DFT results

[DFT-HSE06] Mg₂Hg₄Te₃Se₃ (P1): unit-cell volume (12 atoms) = 378.4 Å³
[r2SCAN+U] Ba₃Co₂FeO₈ (P2₁/m): unit-cell volume (Z = 2) = 395.6 Å³, volume per atom = 14.13 Å³
[DFT-r2SCAN] CdZn₄O₅ (I4/mmm): unit-cell volume = 212.0 Å³, number of formula units Z = 2
[DFT-r2SCAN] Y3ScO6 (Ia-3): unit-cell volume = 1131 Å³, number of formula units Z = 8
[DFT-HSE06] chalcopyrite zinc silicon diarsenide (I4̄2d): unit-cell volume = 345.4 Å³, number of formula units Z = 4
[DFT-PBE] antifluorite dimagnesium stannide: unit-cell volume (12 atoms) = 314.8 Å³, volume per atom = 26.23 Å³
[DFT-r2SCAN] V2CrH6 (Immm): unit-cell volume (Z = 2) = 119.2 Å³
[vdW-DF-cx] SnSSe (P3̄m1): unit-cell volume (6 atoms) = 148.5 Å³